First-principles data

TiSiO$_4$ (titanium orthosilicate) (F$\bar{4}$3m), Ti-site Tb by r2SCAN with HSE06 band edges (remark: further charges may be stable) => zero phonon line (electron capture at charge 0) 3.72 eV, relaxation energy (electron capture at charge 0) 1.14 eV, emission peak if radiative (electron capture at charge 0) 2.58 eV, emission width at 300 K (electron capture at charge 0) 0.75 eV
orthorhombic CaZrO3 (Pnma), Fe on Zr's site by DFT-HSE06 => zero phonon line (hole capture at charge -2) 3.81 eV, relaxation energy (hole capture at charge -2) 1.13 eV, mean phonon energy (hole capture at charge -2) 77 meV, lower bound on the Huang Rhys factor (hole capture at charge -2) 14.7, classical barrier to nonradiative capture (hole capture at charge -2) 1.60 eV, emission peak if radiative (hole capture at charge -2) 2.68 eV
stillwellite-type LaSiBO₅ (No. 144), Be_B by r2SCAN with HSE06 band edges => zero phonon line (electron capture at charge 0) 5.56 eV, relaxation energy (electron capture at charge 0) 1.49 eV, mean phonon energy (electron capture at charge 0) 92 meV, lower bound on the Huang Rhys factor (electron capture at charge 0) 16.2, classical barrier to nonradiative capture (electron capture at charge 0) 2.78 eV, emission peak if radiative (electron capture at charge 0) 4.07 eV
strontium tin vanadium oxide (SrSnV₂O₈) (No. 15), Si_V by r2SCAN with HSE06 band edges => zero phonon line (electron capture at charge 0) 3.18 eV, relaxation energy (electron capture at charge 0) 1.21 eV, mean phonon energy (electron capture at charge 0) 65 meV, lower bound on the Huang Rhys factor (electron capture at charge 0) 18.6, classical barrier to nonradiative capture (electron capture at charge 0) 0.79 eV, emission peak if radiative (electron capture at charge 0) 1.96 eV
C (No. 227), Na_C by DD-RSH-CAM => zero phonon line (hole capture at charge -1) 3.62 eV, relaxation energy (hole capture at charge -1) 0.10 eV, mean phonon energy (hole capture at charge -1) 104 meV, classical barrier to nonradiative capture (hole capture at charge -1) 29.85 eV, emission peak if radiative (hole capture at charge -1) 3.51 eV, emission width at 300 K (hole capture at charge -1) 0.25 eV
Na8Ga2O7 (P21/c), O vacancy, site 4e at 0.04 0.65 0.61 by r2SCAN with HSE06 band edges (remark: further charges may be stable) => zero phonon line (electron capture at charge +2) 2.02 eV, relaxation energy (electron capture at charge +2) 1.17 eV, mean phonon energy (electron capture at charge +2) 32 meV, lower bound on the Huang Rhys factor (electron capture at charge +2) 35.9, classical barrier to nonradiative capture (electron capture at charge +2) 0.15 eV, emission peak if radiative (electron capture at charge +2) 0.85 eV
F1 N1 Sr2 (No. 227), N_F by r2SCAN with HSE06 band edges (remark: further charges may be stable) => zero phonon line (electron capture at charge -1) 1.13 eV, relaxation energy (electron capture at charge -1) 0.53 eV, mean phonon energy (electron capture at charge -1) 41 meV, lower bound on the Huang Rhys factor (electron capture at charge -1) 12.7, classical barrier to nonradiative capture (electron capture at charge -1) 0.18 eV, emission peak if radiative (electron capture at charge -1) 0.61 eV
As4 Cd1 Mg1 Si2 (No. 82), Si_Mg by r2SCAN with HSE06 band edges => zero phonon line (electron capture at charge +2) 0.96 eV, relaxation energy (electron capture at charge +2) 0.28 eV, mean phonon energy (electron capture at charge +2) 25 meV, lower bound on the Huang Rhys factor (electron capture at charge +2) 11.1, classical barrier to nonradiative capture (electron capture at charge +2) 0.42 eV, emission peak if radiative (electron capture at charge +2) 0.68 eV
orthorhombic MgSiN₂, C_N, site 4a at 0.11 0.16 0.42 by r2SCAN with HSE06 band edges => zero phonon line (electron capture at charge 0) 3.44 eV, relaxation energy (electron capture at charge 0) 0.72 eV, mean phonon energy (electron capture at charge 0) 83 meV, lower bound on the Huang Rhys factor (electron capture at charge 0) 8.7, classical barrier to nonradiative capture (electron capture at charge 0) 2.56 eV, emission peak if radiative (electron capture at charge 0) 2.72 eV
BaCa2(CO3)2F2 (Cmcm), O vacancy, site 16h at 0.2 0.16 0.13 by r2SCAN with HSE06 band edges (remark: further charges may be stable) => zero phonon line (electron capture at charge +1) 4.15 eV, relaxation energy (electron capture at charge +1) 1.91 eV, mean phonon energy (electron capture at charge +1) 105 meV, lower bound on the Huang Rhys factor (electron capture at charge +1) 18.1, classical barrier to nonradiative capture (electron capture at charge +1) 0.65 eV, emission peak if radiative (electron capture at charge +1) 2.24 eV
Sn3F8 (P21/c), O on F's site, site 4e at 0.31 0.04 0.14 by r2SCAN+rVV10 with HSE06 band edges => zero phonon line (electron capture at charge 0) 2.58 eV, relaxation energy (electron capture at charge 0) 1.34 eV, mean phonon energy (electron capture at charge 0) 48 meV, lower bound on the Huang Rhys factor (electron capture at charge 0) 28.2, classical barrier to nonradiative capture (electron capture at charge 0) 0.29 eV, emission peak if radiative (electron capture at charge 0) 1.24 eV
B2 C1 S1 (No. 122), v_C by r2SCAN with HSE06 band edges (remark: further charges may be stable) => zero phonon line (hole capture at charge +1) 1.14 eV, relaxation energy (hole capture at charge +1) 0.36 eV, mean phonon energy (hole capture at charge +1) 68 meV, lower bound on the Huang Rhys factor (hole capture at charge +1) 5.3, classical barrier to nonradiative capture (hole capture at charge +1) 0.42 eV, emission peak if radiative (hole capture at charge +1) 0.78 eV